Compound	Symmetry	Case	Method	Remark	Result
Ti3Ni2Rh	P2/m	-	r2SCAN	-	volume 13.8 Å³ per atom
Ca2IrPdAl4	Amm2	-	r2SCAN	-	wavelength (dip in reflectance) 480 nm; reflectance (dip in reflectance) 41 %
HfSiO4	I41/amd	F on O's site next to Ti on Hf's site	HSE06	some electrons of F_O–Ti_Hf(-4) may be the host's own; the host may rearrange around F_O(-1)	binding energy (positive if they attract) (Fermi level at the conduction band's bottom) -0.83 eV
Sc4S3	Cmmm	-	r2SCAN	-	phonon-limited resistivity at 300 K along the best direction in r2SCAN 37.34 μΩ cm
MgHgGeSiAsP3	P1	-	r²SCAN+rVV10	-	calculated band gap 1.41 eV
Ru2AsP3	Pm	-	r2SCAN	-	largest shear thickness coupling k2 0.0 %; largest clamped film e31f 0.11 C/m²; largest harvesting figure 0.05 GPa
Ti2O2F3	Cc	-	r²SCAN+U	-	elastic constant (C11) 236 GPa; elastic constant (C12) 68.8 GPa; elastic constant (C13) 51.2 GPa; elastic constant (C22) 167 GPa; elastic constant (C23) 85.0 GPa; elastic constant (C33) 173 GPa
Rb2KAlCl6	Fm-3m	-	r²SCAN+rVV10	-	highest NQR line (Cl) 9.36 MHz
Ag2HgSiSeTe3	Cm	-	PBEsol	doubtful: the gap is so narrow that the bands may be crossed or inverted	calculated smallest direct gap 0.113 eV
Ce3Rh2Si2	Pbcm	-	r2SCAN	-	field gradient Vzz (Rh) 20.4 ×10²¹ V/m²; field gradient's asymmetry (Rh) 0.21
MnRh4CuAl2	P4/mmm	-	r2SCAN	-	states at the Fermi level per eV per atom of its element (Mn 3d) 0.40; states at the Fermi level per eV per atom of its element (Rh 4d) 0.76; states at the Fermi level per eV per atom of its element (Cu 3d) 0.32; states at the Fermi level per eV per atom of its element (Al 3p) 0.15
InVO2(SeO3)2	Pm	conduction-band electrons	HSE06 with spin–orbit coupling	-	highest power factor over relaxation time (300 K) 14 ×10¹⁰ W/(m K² s); highest power factor over relaxation time (600 K) 20 ×10¹⁰ W/(m K² s); highest power factor over relaxation time (900 K) 24 ×10¹⁰ W/(m K² s)